Computed values

Task: estimate the r2SCAN result for Zn2SnSiP4 in I-4 (at 300 K).
Answer: κ_L ∥ a (within one 100 nm grain) 6.8 W m⁻¹ K⁻¹, lattice thermal conductivity along the b axis within a single 100 nm grain 6.8 W m⁻¹ K⁻¹ and lattice thermal conductivity along the c axis within a single 100 nm grain 5.9 W m⁻¹ K⁻¹

Task: estimate the r2SCAN+rVV10 result for orthorhombic BiSbSe3 in Pnma.
Answer: shear modulus 15.4 GPa, modulus of elasticity in tension 39.5 GPa, ν 0.28, ρ_calc 6.73 g/cm^3, incompressibility K 27.1 GPa and universal anisotropy 2.2

Q: What does HSE06 + spin-orbit coupling give for the Ga0.9375In0.0625Sb/Ga0.9375Al0.0625Sb interface, coherently strained to (110)-oriented GaSb?
A: The conduction band step from the first layer to the second layer is 0.0723 eV, the valence band step from the second layer to the first layer is 0.0584 eV, the calculated bandgap of the first layer is 0.510 eV and the calculated bandgap of the second layer is 0.640 eV.

Q: What does r2SCAN give for Ir4PtV5 in P4/mmm?
A: The shear modulus is 126 GPa, the modulus of elasticity in tension is 329 GPa, the ν is 0.30, the ρ_calc is 14.7 g/cm^3, the incompressibility K is 274 GPa and the universal anisotropy is 0.79.

Q: What does r2SCAN+rVV10 give for La3NBr6 in Pbca?
A: The ΔE(VB1–VB2) is 0.00 eV.

Task: estimate the r2SCAN result for rubidium fluorosulfite in P21/m.
Answer: electron Fröhlich parameter α_e 11.5, Fröhlich coupling constant α for holes 13.3 and mean energy of the longitudinal polar phonons 29 meV

Task: estimate the r2SCAN+rVV10 result for R-3m Sr3P2O8(01-12) on Fm-3m PbSe(110).
Answer: separation work 0.47 J/m^2, shortest nearest-neighbor distance across the interface 2.70 angstrom and interfacial dipole energy -1.02 eV

Task: estimate the r2SCAN with HSE06 band edges result for Ni_{Al} in AlBeLa3S7 in P63.
Answer: E(0/+) - E_VBM 0.37 eV, E_CBM - E(0/+) 2.64 eV, E(−/0) - E_VBM 0.48 eV, E_CBM - E(−/0) 2.52 eV, E(3−/−) - E_VBM 2.14 eV and E_CBM - E(3−/−) 0.87 eV

Q: What does PBEsol+DMFT give for Ag2OPd in Cmcm?
A: The highest long-lived on-site d-electron moment in the paramagnetic (PM) phase is 0.053 μB, the maximum instantaneous local moment of a d shell is 0.841 μB and the QP mass enhancement is 1.073.

Task: estimate the LDA result for Hf5In in P4/mmm.
Answer: D(E) averaged from about 0.2 eV below to about 0.2 eV above E_F 1.181 states/eV per atom

Q: What does r2SCAN give for an ordered Zr0.25Ti0.75Sb(11-20) slab in R3 (Sb-terminated, with TiSb beneath)?
A: The work function Φ is 4.66 eV.

Q: What does r2SCAN give for Bi25AlO39 in R3 (no spin)?
A: The ρ_calc is 9.12 g/cm^3 and the cohesive energy is 3.99 eV atom⁻¹.

Q: What does HSE06 give for NpTe6Tl3Y2 in C2/m?
A: The calculated smallest direct gap is 1.73 eV.

Q: What does PBEsol give for Pd4Ga in Cmmm (on the lattice of Pd4Si) (remark: without LO-TO splitting)?
A: The ω_max(Γ) is 276 cm-1.

Task: estimate the r2SCAN result for Se2Si2Zr5 in Cmce.
Answer: 4d orbital population per Zr atom (occupied states) 3.2, normalized first moment of the occupied Zr 4d projected density of states about E_F -2.46 eV, 3p orbital population per Si atom (occupied states) 2.9, normalized first moment of the occupied Si 3p projected density of states about E_F -3.47 eV, 4p orbital population per Se atom (occupied states) 4.5 and normalized first moment of the occupied Se 4p projected density of states about E_F -5.23 eV

Task: estimate the r2SCAN result for AgCu2PS4 in I-42m.
Answer: NLO coefficient d_powder 21.5 pm/V, maximum second-order NLO coefficient d for co-polarized fundamental and SH waves 29.4 pm/V and Miller's rule coefficient Δ 0.062 pm/V